Calculated properties

| Formula | Symmetry | System | Functional | Remark | Result |
|---|---|---|---|---|---|
| InSb (indium antimonide) | Pnnm, No. 58 | - | r2SCAN+rVV10 | - | magnetic moment 0.00 μB/atom |
| VPd$_{2}$Ag | P4/mmm, No. 123 | - | r2SCAN | - | d ln μ/d ln V of the magnetic moment μ 1.74; bulk modulus (K) 144 GPa |
| Pt$_{8}$Cu | I4/mmm, No. 139 | Ni$_\text{Pt}$ (next to 2 Cu and 10 Pt), 4.17% Ni-doped | r2SCAN | doubtful | total spin magnetic moment of the cell 2.097 μB |
| Tm$_{2}$V$_{3}$Ge$_{4}$ | P2$_{1}$/c, No. 14 | - | r2SCAN | 4f moments left out | maximum on-site magnetic moment 1.65 μB; net magnetization 0.00 T; spin polarization ratio at the Fermi energy (absolute value) 0.00 %; E(lowest non-FM order) − E(FM) -89 meV per magnetic atom |
| C$_{3}$H$_{4}$CuN$_{3}$S | P2$_{1}$/c, No. 14 | - | r2SCAN+rVV10 | - | energy above the convex hull 212 meV atom⁻¹; energy of cohesion 4.52 eV per atom; ρ 2.51 g/cc |
| scheelite-type samarium arsenate | - | n-type conduction | HSE06 | - | maximum PF/τ at 300 K 20 ×10¹⁰ W/(m K² s); maximum PF/τ at 600 K 52 ×10¹⁰ W/(m K² s); maximum PF/τ at 900 K 76 ×10¹⁰ W/(m K² s) |
| Sc$_{2}$Si | P2/c, No. 13 | - | r2SCAN | - | cell volume per atom 20.3 A^3/atom |
| CaGdAgS$_{3}$ | C2/m, No. 12 | - | r2SCAN | - | energy above the convex hull 46 meV atom⁻¹; energy of cohesion 4.77 eV per atom; ρ 4.96 g/cc |